Calculated properties

Crystal; Symmetry; Method; Result
In₃GaAl₃N₇; R3m, No. 160; PBEsol; conduction-band effective mass 0.12 m_e
Ca₄Au₂N; I4/mmm, No. 139; r2SCAN; "ε2^inter(0.5 eV) 13; ε2^inter(0.75 eV) 16; ε2^inter(1 eV) 17; ε2^inter(1.25 eV) 32; ε2^inter(1.5 eV) 16; ε2^inter(2 eV) 6.2"